At the HSE06 level, Na$_{2}$Co(NO$_{3}$)$_{4}$ [#14] shows a calculated smallest valence-to-conduction band separation at the same k-point of 5.08 eV.

At the HSE06 level, Cs$_{3}$PmTm$_{2}$Te$_{6}$ [#12] (remark: 4f levels left out) shows a calculated smallest valence-to-conduction band separation at the same k-point of 2.53 eV, a calculated energy gap including spin-orbit interaction of 1.59 eV and a calculated direct band gap with SOC of 2.40 eV.

At the r²SCAN level, Y2Si3O3N4 [P-421m] shows a calculated smallest valence-to-conduction band separation at the same k-point of 3.94 eV.

At the HSE06 level, Hg$_{2}$SiSe$_{4}$ [#121] shows a calculated smallest valence-to-conduction band separation at the same k-point of 1.66 eV, a calculated energy gap including spin-orbit interaction of 1.52 eV, a ρ of 6.26 g/cm^3 and a decomposition energy ΔE$_{d}$ (compound minus competing phases) of 7 meV/atom.

At the HSE06 level, Bi2Pd2O7 [Fd-3m] shows a calculated smallest valence-to-conduction band separation at the same k-point of 1.63 eV, a calculated energy gap including spin-orbit interaction of 1.52 eV and a calculated direct band gap with SOC of 1.52 eV.

According to HSE06, NiScF$_{6}$ [#148] has a calculated smallest valence-to-conduction band separation at the same k-point of 3.66 eV.

At the HSE06 level, BiIrTe [P213] shows a calculated smallest valence-to-conduction band separation at the same k-point of 1.25 eV.

According to r²SCAN, SrCaSc$_{2}$O$_{5}$ [#11] has a calculated smallest valence-to-conduction band separation at the same k-point of 3.76 eV.

According to r²SCAN, Pb2Al2Si2O9 [Pbcn] has a calculated smallest valence-to-conduction band separation at the same k-point of 3.15 eV and a calculated energy gap including spin-orbit interaction of 2.97 eV.

At the HSE06 level, ErPSe$_{4}$ [#2] (remark: 4f levels left out) shows a calculated smallest valence-to-conduction band separation at the same k-point of 2.22 eV.

According to HSE06, KMnPuBr$_{6}$ [#163] has a calculated smallest valence-to-conduction band separation at the same k-point of 3.46 eV.

According to HSE06, CoAsTe [#198] has a calculated smallest valence-to-conduction band separation at the same k-point of 1.17 eV, a calculated energy gap including spin-orbit interaction of 0.98 eV and a calculated direct band gap with SOC of 1.15 eV.